Simulation summary

[PBEsol] OZn (P6_3mc, no. 186): lowest optical phonon at the zone centre (negative if imaginary) = 30.05 cm⁻¹
[r2SCAN+rVV10 with HSE06 band edges] tetragonal Zn3P2(101) contacted by trigonal NiTe2(0001) (remark: this method failed a lab check: a barrier's change between two metals on one substrate): electron barrier = 1.00 eV, hole barrier = 0.17 eV
[r2SCAN] AgAu4CuZn2 (R-3m, no. 166): formation energy = -0.13 eV per atom
[r2SCAN] Pd2RuF8 (C2/m): electrons per atom (filled shells, Pd 4d) = 8.3, band centre from the valence band top (filled shells, Pd 4d) = -2.51 eV, electrons per atom (filled shells, Ru 4d) = 5.6, band centre from the valence band top (filled shells, Ru 4d) = -4.05 eV, electrons per atom (filled shells, F 2p) = 5.6, band centre from the valence band top (filled shells, F 2p) = -4.98 eV